Q: What does MACE-MPA-0 (machine-learned potential) give for a Hg substitutional on Au (site 3 of 4) in tetragonal In$_{2}$CuAu$_{9}$ (No. 123) (1-in-18 replacement)?
A: The substitution energy is 0.56 eV.

Task: estimate the PBEsol result for a Cl substitutional on O (site 1 of 2) in orthorhombic TaCa$_{2}$Na$_{3}$O$_{6}$ (No. 70) (1-in-12 replacement).
Answer: substitution energy 4.05 eV

Task: estimate the PET-MAD-S 1.6 (machine-learned potential) result for a Hg substitutional on Au in orthorhombic AgAuRhY (No. 47) (1-in-8 replacement).
Answer: substitution energy 0.65 eV

Task: estimate the PBEsol result for a Rh substitutional on W in D019 Ir$_{3}$W (1-in-6 replacement).
Answer: substitution energy 1.78 eV

Task: estimate the PBEsol result for an Ir substitutional on Rh (13-fold site) in tetragonal Rh$_{3}$Sc$_{2}$Y (No. 123) (1-in-12 replacement).
Answer: substitution energy -0.01 eV

Task: estimate the SevenNet-0 (machine-learned potential) result for a Te substitutional on Br (next to 2 Lu) in a sheet of ScLuS$_{2}$Br$_{2}$ (1-in-12 replacement).
Answer: substitution energy 2.25 eV

Q: What does LDA give for Zr substituting for Mg (4-fold site) in Mg2SiO4 (Cmc21) (1 in 12) (remark: doubtful: it includes the strain energy of another functional's geometry)?
A: The substitution energy is 3.74 eV.

Q: What does HSE06 give for a B substitutional on Al in β-aluminum titanate (No. 63) (1-in-12 replacement)?
A: The substitution energy is 3.04 eV.

Q: What does LDA give for Ca substituting for Mg in MgNi2O4 (I41/amd) (1 in 4) (remark: doubtful: it includes the strain energy of another functional's geometry)?
A: The substitution energy is -0.35 eV.

Q: What does r²SCAN+SOC give for a Lu substitutional on Sn in hexagonal Sn$_{3}$Ti$_{5}$ (No. 193) (1-in-12 replacement)?
A: The substitution energy is 2.58 eV.

Q: What does MACE-MPA-0 (machine-learned potential) give for an Ir substitutional on Rh in tetragonal RhCaN (No. 131) (1-in-8 replacement)?
A: The substitution energy is -0.16 eV.

Q: What does r2SCAN give for a B substitutional on C in rhombohedral Hf$_{2}$CSb (No. 166) (1-in-7 replacement)?
A: The substitution energy is 0.53 eV.

Task: estimate the PBEsol result for Sn substituting for In in TiVInC (P-3m1) (1 in 8).
Answer: substitution energy -0.16 eV

Task: estimate the PET-OMAD-S (machine-learned potential) result for an Au substitutional on Zn in tetragonal ZnIr$_{3}$V$_{2}$ (No. 123) (1-in-4 replacement).
Answer: substitution energy 1.04 eV

Task: estimate the HSE06 result for an As substitutional on Ge in trigonal GeSb$_{4}$Se$_{4}$ (No. 164) (1-in-4 replacement) (remark: doubtful: it includes the strain energy of another functional's geometry).
Answer: substitution energy 1.27 eV

Q: What does HSE06 give for a Zn substitutional on Ga in triclinic ordered In$_{0.75}$Ga$_{0.25}$P$_{0.5}$Sb$_{0.5}$ (No. 1) (1-in-4 replacement) (remark: doubtful: it includes the strain energy of another functional's geometry)?
A: The substitution energy is 0.46 eV.

Task: estimate the PBEsol result for Ga substituting for Ge (site 3 of 3) in Co7NiSiGe3 (Pm) (1 in 6).
Answer: substitution energy 0.20 eV

Q: What does LDA give for a Ga substitutional on Sc (site 2 of 2) in orthorhombic AlSc$_{2}$N$_{3}$ (No. 59) (1-in-16 replacement) (remark: doubtful: it includes the strain energy of another functional's geometry)?
A: The substitution energy is 3.96 eV.

Task: estimate the GAM result for an Y substitutional on Ba (10-fold site) in tetragonal AlBa$_{3}$O$_{5}$ (No. 140) (1-in-24 replacement) (remark: doubtful: it includes the strain energy of another functional's geometry).
Answer: substitution energy -2.12 eV

Task: estimate the r²SCAN+D3(BJ)-ATM result for a Se substitutional on O in LiNbO3-type lithium tantalate (1-in-24 replacement).
Answer: substitution energy 5.86 eV

Task: estimate the LDA result for a Pb substitutional on Sn in tetragonal SnV$_{3}$ (No. 123) (1-in-8 replacement) (remark: doubtful: it includes the strain energy of another functional's geometry).
Answer: substitution energy 0.98 eV

Q: What does HSE06 give for a Cd substitutional on Zn in orthorhombic ZnAg$_{2}$ScF$_{7}$ (No. 44) (1-in-4 replacement) (remark: doubtful: it includes the strain energy of another functional's geometry)?
A: The substitution energy is 0.82 eV.

Q: What does HSE06 give for a Si substitutional on As (site 2 of 2) in monoclinic ordered AlAs$_{0.8}$Sb$_{0.2}$ (No. 8) (1-in-12 replacement) (remark: doubtful: it includes the strain energy of another functional's geometry)?
A: The substitution energy is 2.55 eV.

Task: estimate the r2SCAN result for a Be substitutional on Ni in Cu3Au-type InNi$_{3}$ (1-in-24 replacement).
Answer: substitution energy 0.01 eV

Q: What does HSE06 give for a Hg substitutional on Cd (site 1 of 2) in triclinic ordered Mg$_{0.5}$Cd$_{0.5}$Te (No. 1) (1-in-8 replacement) (remark: doubtful: it includes the strain energy of another functional's geometry)?
A: The substitution energy is 0.67 eV.

Q: What does PET-OMat-S+D3(BJ) (machine-learned potential) give for a Ge substitutional on Bi (site 1 of 3) in monoclinic InBi$_{3}$Se$_{6}$ (No. 8) (1-in-9 replacement)?
A: The substitution energy is 0.49 eV.

Task: estimate the PBEsol result for In substituting for Cd (site 2 of 2) in Cd2AlBiO6 (R3) (1 in 8).
Answer: substitution energy -1.19 eV

Q: What does HSE06 give for a Ta substitutional on Ti in Cu3Au-type Ir$_{3}$Ti (1-in-8 replacement)?
A: The substitution energy is -0.17 eV.

Task: estimate the SevenNet-l3i5 (machine-learned potential) result for Si substituting for Ga (site 1 of 5) in InGa5PSb5 (P3m1) (1 in 20).
Answer: substitution energy 0.70 eV

Task: estimate the HSE06 result for a Ba substitutional on Sr (next to 8 Ag and 4 Zn) in orthorhombic ZnAg$_{3}$Sr$_{2}$ (No. 69) (1-in-12 replacement).
Answer: substitution energy 0.03 eV

Task: estimate the PBEsol result for an In substitutional on Sn (next to 3 S and 3 Te) in monoclinic Sn$_{2}$Pb$_{3}$S$_{2}$Te$_{3}$ (No. 8) (1-in-6 replacement) (remark: doubtful).
Answer: substitution energy 0.35 eV

Task: estimate the PET-OMat-S (machine-learned potential) result for a Cd substitutional on Al in AlTa$_{2}$C MAX phase (No. 194) (1-in-8 replacement).
Answer: substitution energy 1.10 eV